Simulation summary

Formula; Symmetry; Functional; Result
Ca2LaRuO6; C2/m; GGA-PBEsol; "unit-cell volume (Z = 2) 273.5 Å³; volume per atom 13.67 Å³"
zirconium ruthenium cobalt germanide ZrRuCoGe; #129; MACE-MPA-0 (machine-learned potential); "cell volume 117.2 Å³; number of atoms in the cell 8; volume per atom 14.65 Å³"
gallium aluminum nitride Ga5AlN6; #156; LAK; "unit-cell volume 139.0 Å³; number of atoms in the cell 12"
TaV3Mn2Os2; I4mm; GGA-PBEsol; "unit-cell volume 208.9 Å³; number of formula units Z 2; volume per atom 13.05 Å³"
silver arsenide AgAs3; #221; PBE+D3; "unit cell volume 75.60 Å³; number of formula units Z 1"
W3SiC; #63; PET-OMAD-S (machine-learned potential); unit cell volume (20 atoms) 259.3 Å³
AgCuGa4; P4/mmm; DFT-LDA; unit-cell volume (Z = 1) 101.4 Å³
lanthanum indium selenide LaInSe2; #160; r²SCAN; "volume of the unit cell (hexagonal axes) 387.4 Å³; number of atoms in the cell 12"
WZn12; Im-3; r2SCAN+rVV10; "unit cell volume 388.7 Å³; number of atoms in the cell 26; volume per atom 14.95 Å³"
Zn2OTe; #4; r2SCAN+rVV10; volume of the unit cell (Z = 12) 977.8 Å³
YNi2B2C; #139; PET-OMat-S (machine-learned potential); unit cell volume (12 atoms) 130.3 Å³
LaFeSn2 intermetallic; #63; GGA-PBEsol; "cell volume 374.1 Å³; number of formula units Z 4"
Ca4Sb2Te; I-42d; r2SCAN+rVV10; "cell volume 840.6 Å³; number of formula units Z 4"
In3NAs2; #156; revTPSS; "unit cell volume 143.5 Å³; number of atoms in the cell 6"
Pt3Co5Pd2; P3m1; GGA-PBEsol; "cell volume 129.3 Å³; number of formula units Z 1"
TaSe5; Cmcm; rVV10; "unit cell volume (24 atoms) 616.9 Å³; volume per atom 25.70 Å³"
KNCO; R3m; BLYP; "unit cell volume (hexagonal axes) 253.7 Å³; number of atoms in the cell 12"
Cd2SeTe; #160; r²SCAN; "volume of the conventional unit cell (hexagonal axes) 384.0 Å³; number of formula units Z 3"
Sr2ZrO2Se2; #139; GGA-PBEsol; unit cell volume (Z = 2) 280.5 Å³
Fe6CoGa intermetallic; #123; r²SCAN; "volume of the conventional unit cell (Z = 1) 95.44 Å³; volume per atom 11.93 Å³"
NiAu2Zn intermetallic; #225; GGA-PBEsol; "cell volume 229.9 Å³; number of formula units Z 4; volume per atom 14.37 Å³"
Mg3SSe2; Immm; GGA-PBEsol; cell volume V (12 atoms) 231.3 Å³
GeS2-II; -; PET-OMat-S (machine-learned potential); volume of the unit cell (Z = 4) 306.8 Å³
Tl4GeSnF12; #164; DFT-LDA; "cell volume V 269.7 Å³; number of formula units Z 1"